Calculated properties

crystal  space group  method  result
YPtZn  No. 63  r2SCAN  second-order elastic constant C11 181 GPa; second-order elastic constant C12 93.3 GPa; second-order elastic constant C13 90.4 GPa; second-order elastic constant C22 166 GPa; second-order elastic constant C23 76.9 GPa; second-order elastic constant C33 164 GPa
C10H16Cl6  No. 15  r2SCAN+rVV10  second-order elastic constant C44 3.3 GPa; second-order elastic constant C55 4.2 GPa; second-order elastic constant C66 5.8 GPa; second-order elastic constant C15 2.1 GPa; second-order elastic constant C25 1.2 GPa; second-order elastic constant C35 -4.6 GPa
ScSi  Cmcm  r2SCAN  second-order elastic constant C11 173 GPa; second-order elastic constant C12 60.0 GPa; second-order elastic constant C13 75.6 GPa; second-order elastic constant C22 180 GPa; second-order elastic constant C23 57.2 GPa; second-order elastic constant C33 200 GPa
Sr3Cu2O5  No. 71  r2SCAN  second-order elastic constant C44 89.8 GPa; second-order elastic constant C55 47.7 GPa; second-order elastic constant C66 52.9 GPa
Pd2Au3  No. 63  r2SCAN  second-order elastic constant C44 20.0 GPa; second-order elastic constant C55 35.9 GPa; second-order elastic constant C66 50.9 GPa
MnIn2F6  P-1  r2SCAN+U  second-order elastic constant C24 1.0 GPa; second-order elastic constant C25 -7.8 GPa; second-order elastic constant C26 -4.8 GPa; second-order elastic constant C34 3.0 GPa; second-order elastic constant C35 -6.4 GPa; second-order elastic constant C36 5.7 GPa
Ba2MnIr3O12  No. 166  r2SCAN  second-order elastic constant C11 206 GPa; second-order elastic constant C12 60.3 GPa; second-order elastic constant C13 69.6 GPa; second-order elastic constant C33 276 GPa; second-order elastic constant C44 70.5 GPa; second-order elastic constant C14 0.5 GPa
CuMnS4  No. 14  r2SCAN  second-order elastic constant C11 123 GPa; second-order elastic constant C12 52.1 GPa; second-order elastic constant C13 51.7 GPa; second-order elastic constant C22 121 GPa; second-order elastic constant C23 53.0 GPa; second-order elastic constant C33 117 GPa